{"formula": "Gd3InO6", "sg": "#36", "case": "at 300 K", "xc": "DFT (r2SCAN)", "50% quantile of the κ_L-weighted phonon frequency distribution for a 100 nm grain size [cm^-1]": 59, "90% quantile of the κ_L-weighted phonon frequency distribution for a 100 nm grain size [cm^-1]": 194}
{"formula": "Cu10Hg3Zn2Sn5S20", "sg": "#5", "xc": "DFT (r2SCAN)", "stiffness coefficient c11 [GPa]": 108, "stiffness coefficient c12 [GPa]": 62.1, "stiffness coefficient c13 [GPa]": 49.2, "stiffness coefficient c22 [GPa]": 95.7, "stiffness coefficient c23 [GPa]": 63.5, "stiffness coefficient c33 [GPa]": 109}
{"formula": "hexagonal Ho(OH)3", "xc": "DFT (r2SCAN)", "shortest O–H distance [Å]": 0.96, "shortest Ho–O distance [Å]": 2.39}
{"formula": "Na3Ca2USe6", "sg": "#12", "xc": "r2SCAN+rVV10 shifted to the HSE06 gap", "calculated energy difference ΔE (absorption onset minus band gap) [eV]": 0.36, "energy at which direct absorption first reaches 10 per micrometre [eV]": 2.89, "direct absorption coefficient at 589 nm [per μm]": 0.00, "ideal solar cell efficiency η (thickness L = 0.5 μm, direct absorption) [%]": 8.0}
{"formula": "CO2", "sg": "#60", "case": "at 2 GPa", "xc": "HSE06+D3", "remark": "doubtful: two programs disagree under rVV10", "volume change [%]": -15.56}
{"formula": "Y3BC3", "sg": "P4/mmm", "xc": "DFT (r2SCAN)", "shortest B–C distance [Å]": 1.46, "shortest Y–C distance [Å]": 2.35}
{"formula": "Cs5CuSb2", "sg": "#166", "xc": "PET-OMat-S+D3(BJ) (machine-learned potential)", "c44 [GPa]": 2.62, "ν_H": 0.343, "longitudinal acoustic velocity (polycrystalline average) [km s⁻¹]": 2.128, "polycrystalline transverse sound velocity [km s⁻¹]": 1.040, "Θ_D (elastic) [K]": 99.09}
{"formula": "C7H9LiO9S", "sg": "#2", "xc": "r2SCAN+rVV10 shifted to the HSE06 gap", "zero-frequency electronic refractive index": 1.72, "clamped-ion dielectric permittivity ε(∞)": 2.95, "index of refraction at 589 nm": 1.77, "long-wavelength refractive-index anisotropy": 0.329, "optical birefringence at 589 nm": 0.385, "ν_d": 17}
{"formula": "CsAgNiF5", "sg": "Imma", "xc": "hybrid DFT (HSE06)", "calculated E_g^dir [eV]": 2.05}
{"formula": "Y2Bi2O", "sg": "C2/m", "xc": "r2SCAN+rVV10", "DOS at E_F [per eV per atom]": 0.22}
{"formula": "orthorhombic CaAg (001) deposited on cubic Co2FeGa (110)", "xc": "r2SCAN+rVV10", "work of separation [J m-2]": 2.20, "shortest interatomic distance across the interface [Å]": 2.69, "Φ(film) − Φ(substrate) [eV]": -1.55}
{"formula": "CsZnBe2F8", "sg": "#148", "xc": "DFT (r2SCAN)", "shortest Be–F distance [Å]": 1.52, "shortest Zn–F distance [Å]": 1.96, "shortest Cs–F distance [Å]": 3.01}
{"formula": "BaCdGeSe4", "sg": "#40", "xc": "r2SCAN+rVV10", "shortest Ge–Se distance [Å]": 2.33, "shortest Cd–Se distance [Å]": 2.58, "shortest Ba–Se distance [Å]": 3.31}
{"formula": "NaCl-type MgSe", "xc": "DFT (PBEsol)", "ε_s": 17.2}
{"formula": "Ca2HfO4", "sg": "#55", "case": "O vacancy, site 4g at 0.23 0.04 0, in the growth that favours it most", "xc": "r2SCAN with HSE06 band edges", "remark": "further charges may be stable", "formation energy (E_F = E_g/2) [eV]": -0.56}
{"formula": "Cu3Zn4", "sg": "#176", "xc": "DFT (r2SCAN)", "lightness in the CIE L*a*b* color space": 87, "a*": 8, "CIELAB b*": 25, "chroma C*": 27}
{"formula": "SrMg5Ga2", "sg": "#71", "xc": "DFT (PBEsol)", "electronic density of states near the Fermi level (within about 0.2 eV) [states/eV per atom]": 0.393}
{"formula": "film of orthorhombic LaInO3 (001) on tetragonal InGaAs2 (100) [zincblende (110)]", "xc": "r2SCAN+rVV10 with HSE06 band edges", "valence band step from the substrate to the film [eV]": -2.31, "conduction band step from the substrate to the film [eV]": 1.48}
{"formula": "CdZn3S3Se", "sg": "R3m", "xc": "mBJ", "hole conductivity effective mass (directional harmonic mean) [m0]": 0.580}
{"formula": "MgMnCoPt", "sg": "#216", "case": "on the lattice of MgMnRhPt", "xc": "DFT-LDA", "electronic density of states near the Fermi level (within about 0.2 eV) [states/eV per atom]": 0.604, "Fermi-surface average of v_F [10⁵ m/s]": 2.157, "spin polarisation near the Fermi level [%]": 23.28, "maximum site-projected spin moment [μB]": 3.033}
{"formula": "Mn3Ge", "sg": "P63/mmc", "case": "(10-11) surface, 6.0 Å film", "xc": "hybrid DFT (HSE06)", "calculated band gap [eV]": 0.00, "observed": "bulk Mn3Ge (phase not stated): band gap 0 eV (a metal, no gap)"}
{"formula": "beta-SnB4O7", "case": "substitutional Be impurity at the B site, site 4b at 0.25 0.82 0.91", "xc": "r2SCAN with HSE06 band edges", "remark": "further charges may be stable", "zero-phonon energy for electron capture at a centre of charge 0 [eV]": 3.78, "Franck–Condon relaxation energy on electron trapping by the 0 charge state [eV]": 1.15, "avg. phonon energy (e⁻ capture at q = 0) [meV]": 86, "Huang–Rhys factor (lower bound) for electron capture in the 0 charge state": 13.4, "classical barrier height E_b for radiationless electron capture at defect charge 0 [eV]": 1.51, "luminescence band maximum for radiative capture of an electron by the defect with charge 0 [eV]": 2.63}
{"formula": "Mo3Fe", "sg": "#223", "case": "on the lattice of V3Fe", "xc": "PBEsol+DMFT", "largest long-lived d-shell local moment in the paramagnetic state [μB]": 0.731, "max. d-shell μ_inst [μB]": 1.913, "ratio of the quasiparticle effective mass to the band mass": 1.507}
{"formula": "CdBeBr4", "sg": "#112", "xc": "r2SCAN+rVV10", "energy above hull (E_hull) [meV/atom]": 40, "cohesion energy [eV atom⁻¹]": 2.91, "crystallographic density D_x [g/cm^3]": 4.16}